DFT results

We ran r2SCAN on AlZr4Se8 (F-43m) and found that its ħω_p is 1.77 eV, its root-mean-square Fermi velocity is 2.84 ×10⁵ m/s and its ρ0λ product is 46.2 ×10⁻¹⁶ Ω m².
We ran r2SCAN on La4IrGe2 (C2/m) and found that its ħω_p is 2.46 eV, its root-mean-square Fermi velocity is 2.74 ×10⁵ m/s, its ρ0λ product is 24.1 ×10⁻¹⁶ Ω m², its minimum plasma frequency is 2.28 eV, its plasma frequency along the direction where it is highest is 2.67 eV and its ρλ along the most favorable axis is 20.6 ×10⁻¹⁶ Ω m².
We ran r2SCAN on Hf2TiN2 (C2/m) and found that its ħω_p is 3.33 eV, its root-mean-square Fermi velocity is 3.84 ×10⁵ m/s, its ρ0λ product is 19.0 ×10⁻¹⁶ Ω m², its minimum plasma frequency is 2.53 eV, its plasma frequency along the direction where it is highest is 4.04 eV and its ρλ along the most favorable axis is 14.4 ×10⁻¹⁶ Ω m².
When ScZr2Mn9 (C2) is calculated with r2SCAN, the ħω_p is 0.87 eV, the root-mean-square Fermi velocity is 0.86 ×10⁵ m/s, the ρ0λ product is 62.8 ×10⁻¹⁶ Ω m², the minimum plasma frequency is 0.83 eV, the plasma frequency along the direction where it is highest is 0.92 eV and the ρλ along the most favorable axis is 57.9 ×10⁻¹⁶ Ω m².
We ran r2SCAN on CaMg2Au2 (I4/mmm) and found that its ħω_p is 6.05 eV, its root-mean-square Fermi velocity is 8.70 ×10⁵ m/s, its ρ0λ product is 12.4 ×10⁻¹⁶ Ω m², its minimum plasma frequency is 6.00 eV, its plasma frequency along the direction where it is highest is 6.16 eV and its ρλ along the most favorable axis is 12.4 ×10⁻¹⁶ Ω m².
When RhPd3Pt4 (I4/mmm) is calculated with r2SCAN, the ħω_p is 6.07 eV, the root-mean-square Fermi velocity is 3.74 ×10⁵ m/s, the ρ0λ product is 6.07 ×10⁻¹⁶ Ω m², the minimum plasma frequency is 5.56 eV, the plasma frequency along the direction where it is highest is 6.31 eV and the ρλ along the most favorable axis is 5.67 ×10⁻¹⁶ Ω m².
When Ba2CuSb2 (C2/m) is calculated with r2SCAN+rVV10, the ħω_p is 0.51 eV, the root-mean-square Fermi velocity is 2.52 ×10⁵ m/s, the ρ0λ product is 541 ×10⁻¹⁶ Ω m², the minimum plasma frequency is 0.29 eV, the plasma frequency along the direction where it is highest is 0.71 eV and the ρλ along the most favorable axis is 321 ×10⁻¹⁶ Ω m².
When NbPd2Pt3 (P21/m) is calculated with r2SCAN, the ħω_p is 3.88 eV, the root-mean-square Fermi velocity is 4.04 ×10⁵ m/s, the ρ0λ product is 13.8 ×10⁻¹⁶ Ω m², the minimum plasma frequency is 3.56 eV, the plasma frequency along the direction where it is highest is 4.35 eV and the ρλ along the most favorable axis is 11.1 ×10⁻¹⁶ Ω m².
When Pt5GaBi (P4/mmm) is calculated with r2SCAN, the ħω_p is 2.78 eV, the root-mean-square Fermi velocity is 4.17 ×10⁵ m/s, the ρ0λ product is 30.0 ×10⁻¹⁶ Ω m², the minimum plasma frequency is 2.62 eV, the plasma frequency along the direction where it is highest is 2.86 eV and the ρλ along the most favorable axis is 27.3 ×10⁻¹⁶ Ω m².
We ran r2SCAN on Y3AgCd3Ga2 (P-62m) and found that its ħω_p is 3.41 eV, its root-mean-square Fermi velocity is 5.24 ×10⁵ m/s, its ρ0λ product is 23.8 ×10⁻¹⁶ Ω m², its minimum plasma frequency is 2.35 eV, its plasma frequency along the direction where it is highest is 4.88 eV and its ρλ along the most favorable axis is 11.4 ×10⁻¹⁶ Ω m².
When MgHfPd2Bi2 (I-42d) is calculated with r2SCAN, the ħω_p is 0.32 eV, the root-mean-square Fermi velocity is 2.43 ×10⁵ m/s, the minimum plasma frequency is 0.26 eV and the plasma frequency along the direction where it is highest is 0.35 eV.
When Hf6MnTe2 (P-62m) is calculated with r2SCAN, the ħω_p is 2.81 eV, the root-mean-square Fermi velocity is 3.64 ×10⁵ m/s, the ρ0λ product is 24.2 ×10⁻¹⁶ Ω m², the minimum plasma frequency is 1.44 eV, the plasma frequency along the direction where it is highest is 4.43 eV and the ρλ along the most favorable axis is 9.99 ×10⁻¹⁶ Ω m².
We ran r2SCAN+rVV10 on LaAg8Te6 (R-3) and found that its ħω_p is 1.86 eV, its root-mean-square Fermi velocity is 3.06 ×10⁵ m/s, its ρ0λ product is 47.7 ×10⁻¹⁶ Ω m², its minimum plasma frequency is 1.51 eV, its plasma frequency along the direction where it is highest is 2.01 eV and its ρλ along the most favorable axis is 42.3 ×10⁻¹⁶ Ω m².
When Ba3Ag3Zn (C2/m) is calculated with r2SCAN, the ħω_p is 2.33 eV, the root-mean-square Fermi velocity is 3.35 ×10⁵ m/s, the ρ0λ product is 33.3 ×10⁻¹⁶ Ω m², the minimum plasma frequency is 1.94 eV, the plasma frequency along the direction where it is highest is 2.67 eV and the ρλ along the most favorable axis is 26.4 ×10⁻¹⁶ Ω m².
When Sc5Re24 (I-43m) is calculated with r2SCAN, the ħω_p is 1.66 eV, the root-mean-square Fermi velocity is 1.86 ×10⁵ m/s and the ρ0λ product is 36.0 ×10⁻¹⁶ Ω m².
When VCo2Ni5 (Fmm2) is calculated with r2SCAN, the ħω_p is 2.99 eV, the root-mean-square Fermi velocity is 1.91 ×10⁵ m/s, the ρ0λ product is 13.1 ×10⁻¹⁶ Ω m², the minimum plasma frequency is 2.81 eV, the plasma frequency along the direction where it is highest is 3.22 eV and the ρλ along the most favorable axis is 11.7 ×10⁻¹⁶ Ω m².
We ran r2SCAN on CaPdZn (Pnma) and found that its ħω_p is 4.80 eV, its root-mean-square Fermi velocity is 7.06 ×10⁵ m/s, its ρ0λ product is 15.7 ×10⁻¹⁶ Ω m², its minimum plasma frequency is 4.46 eV, its plasma frequency along the direction where it is highest is 5.33 eV and its ρλ along the most favorable axis is 12.5 ×10⁻¹⁶ Ω m².
When Sc3Mg3Pt2Au (P-62m) is calculated with r2SCAN, the ħω_p is 3.48 eV, the root-mean-square Fermi velocity is 3.17 ×10⁵ m/s, the ρ0λ product is 15.5 ×10⁻¹⁶ Ω m², the minimum plasma frequency is 2.63 eV, the plasma frequency along the direction where it is highest is 4.74 eV and the ρλ along the most favorable axis is 8.32 ×10⁻¹⁶ Ω m².
We ran r2SCAN on La4AuIn12 (Im-3m) and found that its ħω_p is 3.53 eV, its root-mean-square Fermi velocity is 5.34 ×10⁵ m/s and its ρ0λ product is 23.4 ×10⁻¹⁶ Ω m².
We ran r2SCAN on Hf3Rh4Zn (P4/mmm) and found that its ħω_p is 4.70 eV, its root-mean-square Fermi velocity is 4.77 ×10⁵ m/s, its ρ0λ product is 11.2 ×10⁻¹⁶ Ω m², its minimum plasma frequency is 3.11 eV, its plasma frequency along the direction where it is highest is 5.32 eV and its ρλ along the most favorable axis is 9.05 ×10⁻¹⁶ Ω m².
We ran r2SCAN on Cu5GaSi (Cmcm) and found that its ħω_p is 5.73 eV, its root-mean-square Fermi velocity is 7.90 ×10⁵ m/s, its ρ0λ product is 12.6 ×10⁻¹⁶ Ω m², its minimum plasma frequency is 5.26 eV, its plasma frequency along the direction where it is highest is 5.98 eV and its ρλ along the most favorable axis is 11.5 ×10⁻¹⁶ Ω m².
We ran r2SCAN on Ta5Al (Cmmm) and found that its ħω_p is 4.30 eV, its root-mean-square Fermi velocity is 3.67 ×10⁵ m/s, its ρ0λ product is 10.6 ×10⁻¹⁶ Ω m², its minimum plasma frequency is 3.39 eV, its plasma frequency along the direction where it is highest is 5.28 eV and its ρλ along the most favorable axis is 6.97 ×10⁻¹⁶ Ω m².
We ran r2SCAN on Sr2Ag2Ge (C2/m) and found that its ħω_p is 2.12 eV, its root-mean-square Fermi velocity is 3.05 ×10⁵ m/s, its ρ0λ product is 39.1 ×10⁻¹⁶ Ω m², its minimum plasma frequency is 1.04 eV, its plasma frequency along the direction where it is highest is 2.78 eV and its ρλ along the most favorable axis is 25.4 ×10⁻¹⁶ Ω m².
We ran r2SCAN on Hf2ZrZn (P4/mmm) and found that its ħω_p is 4.23 eV, its root-mean-square Fermi velocity is 3.92 ×10⁵ m/s, its ρ0λ product is 11.4 ×10⁻¹⁶ Ω m², its minimum plasma frequency is 2.85 eV, its plasma frequency along the direction where it is highest is 4.77 eV and its ρλ along the most favorable axis is 9.18 ×10⁻¹⁶ Ω m².